calcium hafnate [Cmcm, #63]
functional: r²SCAN
conventional cell volume (Z = 4): 248.6 Å³

In3Hg3AsP2Se3 [Cm, #8]
functional: PBEsol
conventional cell volume (Z = 2): 657.9 Å³

Pb4SiGe3 [Pmm2, #25]
functional: PBEsol
conventional cell volume: 235.0 Å³
number of atoms in the cell: 8
volume per atom: 29.38 Å³

Tl4GeTe4 [P-42_1c, #114]
functional: r2SCAN+rVV10
conventional cell volume (Z = 2): 663.7 Å³

Zr3TeS3Se2 [Cm]
functional: r2SCAN+rVV10
conventional cell volume: 461.9 Å³
number of atoms in the cell: 18

Co10HfY [Pmmm, #47]
functional: r²SCAN
conventional cell volume: 159.2 Å³
number of formula units Z: 1
volume per atom: 13.27 Å³

Pd2SiGe5P4 [P1, #1]
functional: r2SCAN+D3(BJ)-ATM
conventional cell volume: 218.9 Å³
number of formula units Z: 1
volume per atom: 18.24 Å³

Na3ON3 [R-3m, #166]
functional: vdW-DF-cx
conventional cell volume (hexagonal axes): 305.8 Å³
number of formula units Z: 3